Rb3Ga6Ge7As4 in F-43m by r2SCAN+rVV10 => calculated band gap 0.00 eV
CaAc2RhO6 in P2_1/c by r2SCAN => hole mass (along b) 3.8 m_e, hole mass (at 10° from [10−1]) 4.8 m_e, hole mass (at 25° from [101]) 16 m_e